Calculated properties

With MACE-MPA-0 (machine-learned potential), we obtain for rhombohedral CdGa2SiO6 (R3, No. 146) a C44 of 52.24 GPa, a ν_H of 0.316, a longitudinal acoustic velocity (polycrystalline average) of 6.867 km s⁻¹, a v_t (polycrystal) of 3.565 km s⁻¹ and a Debye temperature from elastic wave velocities of 547.7 K. With r2SCAN+rVV10, we obtain for tetragonal Cs2PuI2Cl2 (I4/mmm, No. 139) a m(Pu) of 5.38 Bohr magnetons. Calculations on cubic ScPdAuZn (F-43m, No. 216) with r2SCAN meta-GGA yield a density of states at the Fermi level of 0.44 per eV per atom. Calculations on magnetoplumbite-type PbAl12O19 with G0W0 with spin-orbit coupling yield a theoretical energy gap of 6.18 eV. With r2SCAN + SOC, we obtain for electrons in the conduction band of rooseveltite (BiAsO4) a maximum S²σ/τ at 300 K of 9.4 ×10¹⁰ W/(m K² s), a maximum S²σ/τ at 600 K of 20 ×10¹⁰ W/(m K² s) and a maximum S²σ/τ at 900 K of 24 ×10¹⁰ W/(m K² s). Calculations on a lead atom occupying a bismuth lattice site (Pb_Bi) in monoclinic Bi2O3 (site multiplicity 4, Wyckoff letter e, coordinates 0.02 0.18 0.36) with r2SCAN with HSE06 band edges yield a full width at half maximum of the emission band at 300 K for electron capture at charge 0 of 0.54 eV. With r2SCAN+rVV10, we obtain for monoclinic K3Ce2ZrS6 (C2/m, No. 12) a nearest-neighbour bond length d(Zr–S) of 2.66 Å, a nearest-neighbour bond length d(Ce–S) of 2.85 Å and a nearest-neighbour bond length d(K–S) of 3.12 Å. Calculations on a neutral magnesium monovacancy (V_Mg) (14-fold site) in orthorhombic Mg5AgZn2 (Fmmm, No. 69) (32 atoms/cell) with r2SCAN meta-GGA yield a density of electronic states g(E) within roughly 0.4 eV on either side of the Fermi level of 0.305 states/eV per atom. With HSE06 hybrid DFT, we obtain for orthorhombic ZrPd3Au2 (Cmmm, No. 65) (+2% equibiaxial strain in (001)) (remark: without LO-TO splitting) a highest Γ-point phonon frequency of 188 cm-1. With r2SCAN meta-GGA, we obtain for tetragonal TiCrAl6 (P4/mmm, No. 123) an optical absorption per unit volume of a small spherical particle in water between 400 and 700 nm of 12 μm²/μm³ and an optical absorption per unit volume of a small spherical particle in water between 700 and 1350 nm of 4.4 μm²/μm³. With r2SCAN meta-GGA, we obtain for cubic YMg7 (Fm-3m, No. 225) a shortest Mg–Mg distance of 3.26 Å and a nearest-neighbour bond length d(Y–Mg) of 3.26 Å. Calculations on Sr5Mg2 (C2/c) with r2SCAN meta-GGA yield a ρλ figure of merit along the worst transport axis of 98.5 ×10⁻¹⁶ Ω m². Calculations on monoclinic PdPtSi2 (P21/m, No. 11) with r2SCAN meta-GGA yield a Pd 4d PDOS at E_F (states/eV/Pd atom) of 0.17, a Pt 5d PDOS at E_F (states/eV/Pt atom) of 0.17 and a Si 3p PDOS at E_F (states/eV/Si atom) of 0.20. Calculations on a film of hexagonal WN(0001) on perovskite YScO3(110) with r2SCAN+rVV10 with HSE06 band edges (remark: this method failed a lab check: a barrier's change between two metals on one substrate) yield an electron injection barrier of 2.48 eV and a hole injection barrier of 3.82 eV. With r2SCAN+rVV10, we obtain for cubic HfC(100)/hexagonal BaNiO3(11-20) a shortest nearest-neighbour distance across the interface of 1.40 Å and an interface dipole of -0.17 eV. With r2SCAN+U, we obtain for trigonal BaMnAsO6 (P312, No. 149) a V_zz at the O nucleus of 7.42 ×10²¹ V/m², an asymmetry parameter η of the O EFG tensor of 0.80, an absolute value of the nuclear quadrupole coupling constant of oxygen of 4.59 MHz and a highest O NQR frequency of 1.26 MHz. With the study of a defect (r2SCAN+rVV10, along one configuration coordinate), we obtain for Ga on Ge's site in Ge4SeS3 (P-1) a Huang-Rhys factor of the defect of 10.9 and a room-temperature spectral width of the acceptor emission of 0.31 eV. With r2SCAN + SOC, we obtain for valence-band holes in montebrasite (LiAl(PO4)(OH)) a maximum S²σ/τ at 300 K of 14 ×10¹⁰ W/(m K² s), a maximum S²σ/τ at 600 K of 21 ×10¹⁰ W/(m K² s) and a maximum S²σ/τ at 900 K of 25 ×10¹⁰ W/(m K² s). Calculations on monoclinic BP4S3Br3 (P21/m, No. 11) with r2SCAN+D4 yield a cell volume per atom of 25.6 Å³ per atom. With r2SCAN meta-GGA, we obtain for normal spinel MgAl2O4 a lattice thermal conductivity along the a axis at 300 K from the Boltzmann transport equation with r2SCAN of 35.84 W/(m·K), a b-axis κ_l at T = 300 K obtained by solving the BTE with the r²SCAN functional of 35.84 W/(m·K), a κ_L along c at 300 K (r2SCAN-BTE) of 35.84 W/(m·K), a phonon MFP at 50% of cumulative κ_L at 300 K from the Boltzmann transport equation with r2SCAN of 87.3 nm, an average LTC at 300 K excluding isotope scattering, from r2SCAN Boltzmann transport calculations of 36.28 W/(m·K) and a relative weight of four-phonon processes in the scattering of heat-conducting phonons at 300 K (r2SCAN Boltzmann transport) of 3.0 %. In experiments on it, the thermal conductivity is 14.6 W/(m K) (spinel, 300 K) and the thermal conductivity is 0.15 W/(cm K) (spinel, single crystal, 298 K). Calculations on CaAlIO6 (P312) with r2SCAN meta-GGA yield a modulus of elasticity in shear of 64 GPa and an E-modulus of 161 GPa. Calculations on monoclinic Cu2ZrS3 (C2/m, No. 12) with r2SCAN meta-GGA yield a cell volume per atom of 18.8 Å³ per atom. Calculations on the orthorhombic BaCl2(001)/cubic GaAs(111)B heterointerface with r2SCAN+rVV10 with HSE06 band edges yield a valence band offset of the film with respect to the substrate of -3.57 eV and a conduction band offset of the film with respect to the substrate of 1.38 eV. With r2SCAN meta-GGA, we obtain for V2Co3Ru (Cmmm) an elastic constant C11 of 279 GPa, an elastic constant C12 of 148 GPa, an elastic constant C13 of 175 GPa, an elastic constant C22 of 294 GPa, an elastic constant C23 of 168 GPa and an elastic constant C33 of 334 GPa.